Simulation summary

DFT-r2SCAN predicts that cubic Zr3NiAl2N in Fd-3m has a G of 115 GPa, an elastic modulus of 278 GPa, a Poisson's ratio ν of 0.21, a density of 6.12 g/cm³, an inverse volume compressibility of 162 GPa and a universal anisotropy index A^U of 0.00.

DFT-r2SCAN gives tetragonal SrMnSn in P4/nmm an ab-plane hole mass of 0.23 m0 and an effective mass of holes in the c direction of 10 m0.

DFT-r2SCAN gives tetragonal Rh3In in I4/mmm (on the lattice of Pd3In) a ⟨dNN⟩ of 2.790 Å and an avg. NN distance at the Rh site (12 neighbors) of 2.832 Å.

r2SCAN+rVV10 predicts that monoclinic Sb2Se3 in P2_1/m has a mean atoms-in-molecules (AIM) charge on Sb of 0.99 e and a mean atoms-in-molecules (AIM) charge on Se of -0.66 e.

DFT-r2SCAN predicts that LaAsO3 in P21/m has a G of 47.5 GPa, an elastic modulus of 124 GPa, a Poisson's ratio ν of 0.31, a density of 6.13 g/cm³, an inverse volume compressibility of 106 GPa and a universal anisotropy index A^U of 1.2.

DFT-r2SCAN gives orthorhombic ScZrNi2 in Amm2 an optical dielectric constant (real part, 633 nm) of -1.3 and an Im(ε) at 633 nm of 23.

r2SCAN+rVV10 gives triclinic C20H16Br2 in P-1 an electron DOS effective mass of 2.8 m0, a conduction band effective density of states Nc at 300 K of 1.2e+20 per cm³, an energy separation between the two lowest conduction bands of 0.40 eV, an effective mass of a hole (m*h) of 5.8 m0, a valence-band density-of-states effective mass of 6.1 m0 and a 300 K effective density of valence-band states NV of 3.8e+20 per cm³.

HSE06 + SOC predicts that CB electrons in orthorhombic BaCu3InS4 in Ama2 has a Seebeck coefficient S at T = 300 K and doping concentration 1e+18 cm⁻³ of -323 μV/K, a Seebeck coefficient S at T = 300 K and doping concentration 1e+19 cm⁻³ of -144 μV/K and a Seebeck coefficient S at T = 300 K and doping concentration 1e+20 cm⁻³ of -40 μV/K.

r2SCAN+U predicts that monoclinic Ba2Fe2O5 in C2/c has a V/N of 16 A^3/atom.

DFT-r2SCAN gives tetragonal Ti4N5 in I4/m a density of 4.74 g/cm³, a crystal binding energy relative to isolated atoms of 6.47 eV atom⁻¹ and a Fermi-level density of states of 0.223 per eV per atom.

DFT-r2SCAN predicts that rhombohedral SrPd2Au in R-3m has a G of 37.4 GPa, an elastic modulus of 99.9 GPa, a Poisson's ratio ν of 0.33, a density of 10.2 g/cm³, an inverse volume compressibility of 101 GPa and a universal anisotropy index A^U of 0.37.

DFT-r2SCAN predicts that monoclinic Ba3AgZn in C2/m has a mean atoms-in-molecules (AIM) charge on Ba of 0.80 e, a mean atoms-in-molecules (AIM) charge on Ag of -1.35 e and a mean atoms-in-molecules (AIM) charge on Zn of -1.04 e.